Simulation summary

Mn2NCl (Pna2_1, orthorhombic) by GGA-PBE → net magnetic moment μ 0.00 μB/atom
B2 RuTi (Pm-3m) by PW91 → K_0 217 GPa
Pt4KGe (Cmcm, orthorhombic) by r²SCAN → mass density 12.39 g/cm3, E_coh per atom 4.91 eV atom⁻¹, density of states at the Fermi level 0.60 per eV per atom
4H-CdI2 (P63mc), sheet, 1 layer by LDA → energy of cleavage 0.12 J m-2
CrAt3 (P6_3/mcm, hexagonal) by r2SCAN+rVV10 → net magnetic moment μ 0.00 μB/atom
HgCdSSe (P3m1, trigonal) by WC → Voigt–Reuss–Hill shear modulus 12.49 GPa, Hill Young's modulus E_H 35.00 GPa, second-order elastic constant C11 77.42 GPa, second-order elastic constant C12 54.10 GPa, second-order elastic constant C13 45.06 GPa, second-order elastic constant C33 84.40 GPa
PbBr6 (C2/m, monoclinic) by r²SCAN → mass density 4.60 g/cm3, E_coh per atom 1.93 eV atom⁻¹
ScP2 (P6/mmm) by SCAN → calculated band-gap energy 0.00 eV
AlLuCO (R-3m, rhombohedral) by r²SCAN → volume 12.7 Å³/atom
SnAgSc (P31m, trigonal), neutral Sc_Sn (next to 6 Ag and 3 Sc), calculated in a cell of 27 atoms by r²SCAN → average nearest-neighbor outward relaxation at the defect site -0.012 Å, largest displacement of a host atom 0.081 Å
1T-HfS2 (P-3m1, trigonal) by HSE06 → calculated smallest valence-to-conduction band separation at the same k-point 2.72 eV
IrNbSi (Pnma, orthorhombic) by r²SCAN → G-modulus 134 GPa, E 343 GPa